Simulation summary

According to r²SCAN, FeMn3 [Pmmm] has a mean ε2 of the transitions between bands from 800 to 2500 nm of 30.3, a mean absorption of a small sphere in water from 700 to 1350 nm of 4.9 μm² per μm³ and a mean absorption of a small sphere in water from 400 to 700 nm of 12.4 μm² per μm³.